compound & space group & functional & remark & alloy formation enthalpy from the I4mm parent compounds SrZn$_2$GeSi and SrCd$_2$GeSi [meV per atom] \\
\hline
CdZnSrGeSi & #5 & AM05 & doubtful: it includes the strain energy of another functional's geometry & 25.76 \\